1. C11H6Li2N6O (space group Ima2): r²SCAN+rVV10 number of electrons in occupied 2p states per C atom 2.6, C 2p-band center vs. VBM (occupied states) -5.35 eV, number of electrons in occupied 2p states per O atom 4.6, O 2p-band center vs. VBM (occupied states) -4.56 eV, number of electrons in occupied 2p states per N atom 3.6, N 2p-band center vs. VBM (occupied states) -3.74 eV